Computed values

We ran r2SCAN+rVV10 on C5H6O4Zn (P2/c) and found that its Bader volume averaged over Zn sites is 10.5 Å3, its Bader volume averaged over H sites is 6.2 Å3, its Bader volume averaged over C sites is 7.1 Å3 and its Bader volume averaged over O sites is 15.7 Å3.

We ran r2SCAN meta-GGA on PtTiSi (Pnma, orthorhombic) and found that its Bader volume averaged over Ti sites is 10.1 Å3, its Bader volume averaged over Pt sites is 21.2 Å3 and its Bader volume averaged over Si sites is 12.9 Å3.

We ran r2SCAN+rVV10 on Y5As4Te (Immm) and found that its Bader volume averaged over Y sites is 15.8 Å3, its Bader volume averaged over As sites is 34.0 Å3 and its Bader volume averaged over Te sites is 37.9 Å3.

When Cu2Te3 (C2/m, monoclinic) is calculated with r2SCAN+rVV10, the Bader volume averaged over Cu sites is 13.8 Å3 and the Bader volume averaged over Te sites is 29.0 Å3.

When Ni9CrSi2 (P4/mmm, tetragonal) is calculated with r2SCAN meta-GGA, the Bader volume averaged over Cr sites is 9.5 Å3, the Bader volume averaged over Ni sites is 10.6 Å3 and the Bader volume averaged over Si sites is 10.8 Å3.

We ran r2SCAN meta-GGA on Al4Ni4La3 (I-43m, cubic) and found that its Bader volume averaged over La sites is 23.3 Å3, its Bader volume averaged over Ni sites is 20.9 Å3 and its Bader volume averaged over Al sites is 14.5 Å3.

When C14H13CoNO7 (P-1) is calculated with r2SCAN+rVV10, the Bader volume averaged over N sites is 10.7 Å3, the Bader volume averaged over H sites is 4.7 Å3, the Bader volume averaged over Co sites is 9.2 Å3, the Bader volume averaged over C sites is 9.2 Å3 and the Bader volume averaged over O sites is 14.9 Å3.

When CdLiRb2Br5 (Cmc2_1, orthorhombic) is calculated with r2SCAN+rVV10, the Bader volume averaged over Rb sites is 27.8 Å3, the Bader volume averaged over Li sites is 3.9 Å3, the Bader volume averaged over Cd sites is 17.6 Å3 and the Bader volume averaged over Br sites is 40.9 Å3.

We ran r2SCAN meta-GGA on Zn2Au4MgLa (R-3m, rhombohedral) and found that its Bader volume averaged over La sites is 21.8 Å3, its Bader volume averaged over Mg sites is 5.4 Å3, its Bader volume averaged over Au sites is 25.3 Å3 and its Bader volume averaged over Zn sites is 13.9 Å3.

When NiMg3Y10 (P6_3/mmc, hexagonal) is calculated with r2SCAN meta-GGA, the Bader volume averaged over Y sites is 26.5 Å3, the Bader volume averaged over Mg sites is 31.4 Å3 and the Bader volume averaged over Ni sites is 35.2 Å3.

We ran r2SCAN meta-GGA on NiCoZrMg (F-43m, cubic) and found that its Bader volume averaged over Mg sites is 5.4 Å3, its Bader volume averaged over Zr sites is 14.5 Å3, its Bader volume averaged over Co sites is 20.0 Å3 and its Bader volume averaged over Ni sites is 20.5 Å3.

We ran r2SCAN meta-GGA on Cs2SrP4O12 (I-4) and found that its Bader volume averaged over Cs sites is 33.0 Å3, its Bader volume averaged over Sr sites is 17.4 Å3, its Bader volume averaged over P sites is 3.0 Å3 and its Bader volume averaged over O sites is 17.0 Å3.

When GaInMgSe4 (I-4, tetragonal) is calculated with r2SCAN+rVV10, the Bader volume averaged over Mg sites is 6.9 Å3, the Bader volume averaged over In sites is 20.8 Å3, the Bader volume averaged over Ga sites is 14.6 Å3 and the Bader volume averaged over Se sites is 36.6 Å3.

When Co5V2O12H4 (C2/m, monoclinic) is calculated with r2SCAN+U, the Bader volume averaged over Co sites is 9.0 Å3, the Bader volume averaged over V sites is 7.5 Å3, the Bader volume averaged over O sites is 13.1 Å3 and the Bader volume averaged over H sites is 2.0 Å3.

When Ga3TlCl8 (C2/m, monoclinic) is calculated with r2SCAN+rVV10, the Bader volume averaged over Tl sites is 33.0 Å3, the Bader volume averaged over Ga sites is 15.7 Å3 and the Bader volume averaged over Cl sites is 31.8 Å3.

We ran r2SCAN meta-GGA on SrPdPtGe2 (P4/nmm) and found that its Bader volume averaged over Sr sites is 17.8 Å3, its Bader volume averaged over Pd sites is 20.9 Å3, its Bader volume averaged over Pt sites is 25.0 Å3 and its Bader volume averaged over Ge sites is 17.4 Å3.

We ran r2SCAN+U on CrV3Sb2P6O24 (P1, triclinic) and found that its Bader volume averaged over Cr sites is 7.7 Å3, its Bader volume averaged over V sites is 7.9 Å3, its Bader volume averaged over Sb sites is 19.9 Å3, its Bader volume averaged over P sites is 2.9 Å3 and its Bader volume averaged over O sites is 15.5 Å3.

When Ba2OS (Cmc21) is calculated with r2SCAN+rVV10, the Bader volume averaged over Ba sites is 29.5 Å3, the Bader volume averaged over O sites is 22.6 Å3 and the Bader volume averaged over S sites is 37.2 Å3.

We ran r2SCAN meta-GGA on V2TiPbO8 (Cc, monoclinic) and found that its Bader volume averaged over Pb sites is 22.1 Å3, its Bader volume averaged over Ti sites is 6.8 Å3, its Bader volume averaged over V sites is 7.6 Å3 and its Bader volume averaged over O sites is 16.1 Å3.

We ran r2SCAN meta-GGA on PdRuV (Cmc2_1, orthorhombic) and found that its Bader volume averaged over V sites is 9.4 Å3, its Bader volume averaged over Ru sites is 16.8 Å3 and its Bader volume averaged over Pd sites is 15.5 Å3.

When CdI2-type MnI2 is calculated with r2SCAN+U+rVV10, the Bader volume averaged over Mn sites is 13.6 Å3 and the Bader volume averaged over I sites is 44.0 Å3.

We ran r2SCAN+rVV10 on C7H6N2O8 (C2, monoclinic) and found that its Bader volume averaged over C sites is 8.4 Å3, its Bader volume averaged over H sites is 2.8 Å3, its Bader volume averaged over O sites is 15.8 Å3 and its Bader volume averaged over N sites is 7.0 Å3.

When VPdF6 (P-1, triclinic) is calculated with r2SCAN+U, the Bader volume averaged over Pd sites is 14.6 Å3, the Bader volume averaged over V sites is 6.5 Å3 and the Bader volume averaged over F sites is 13.7 Å3.

When Zn3TiMg (P-1, triclinic) is calculated with r2SCAN meta-GGA, the Bader volume averaged over Mg sites is 6.0 Å3, the Bader volume averaged over Ti sites is 12.9 Å3 and the Bader volume averaged over Zn sites is 20.0 Å3.